Calculated properties

Sc6AsS5 (C2/m), As and Sc on each other's sites, charge: 0
functional: r2SCAN
remark: ends as another defect, in which an exchanged atom lies far from the site that it was given
energy to exchange two nearby atoms: 6.31 eV

TaNiAs (Pnma), Ni and Ta on each other's sites, charge: 0
functional: r2SCAN
energy to exchange two nearby atoms: 2.47 eV

tetragonal Pd<sub>5</sub>InAs (P4/mmm), interchange of one As atom and one In atom, charge: 0
functional: r2SCAN
energy to exchange two nearby atoms: 2.35 eV

tetragonal Cu<sub>2</sub>HgSnS<sub>4</sub> (I-42m), interchange of one Cu atom and one Hg atom, charge: 0
functional: r2SCAN
energy to exchange two nearby atoms: 0.22 eV